Computed values

We ran r2SCAN meta-GGA on trigonal SrAl2Ge2 in P-3m1, no. 164 and found that its αs (opaque sample) is 58 %, its daylight transmittance of a 10 nm film is 28 %, its width of the photon-energy range with hyperbolic dispersion is 0.00 eV and its average interband contribution to Im(ε) in the 800–2500 nm range is 1.2.
We ran r2SCAN meta-GGA on LaCoC2 in P41 and found that its αs (opaque sample) is 54 %, its daylight transmittance of a 10 nm film is 27 %, its width of the photon-energy range with hyperbolic dispersion is 0.00 eV and its average interband contribution to Im(ε) in the 800–2500 nm range is 15.
We ran r2SCAN meta-GGA on rhombohedral ordered Ga0.5Al0.5O in R-3m, no. 166 and found that its αs (opaque sample) is 63 %, its width of the photon-energy range with hyperbolic dispersion is 0.00 eV and its average interband contribution to Im(ε) in the 800–2500 nm range is 8.0.
We ran r2SCAN+rVV10 on B1 LaP and found that its αs (opaque sample) is 66 %, its daylight transmittance of a 10 nm film is 48 % and its average interband contribution to Im(ε) in the 800–2500 nm range is 9.3.